Ca5Co2N6 (C2/c) by r2SCAN shifted to the HSE06 gap → refractive index at 589 nm (at 5° from a) 2.69, refractive index at 589 nm (along b) 3.13, refractive index at 589 nm (nearly perpendicular to the ab plane) 3.64
Ba4P2O (Cmce) by r2SCAN+rVV10 (remark: has imaginary modes; without LO-TO splitting) → highest zone-center phonon frequency 397 cm⁻¹